At the derived from AMSET without the carriers' screening of phonons (r2SCAN's bands fitted to HSE06's, with spin-orbit coupling), and from the phonons' Boltzmann equation (r2SCAN) level, CdBeS₂ in I4̄2d shows a peak n-type ZT at 900 K with the lattice thermal conductivity scaled from 300 K of 0.118.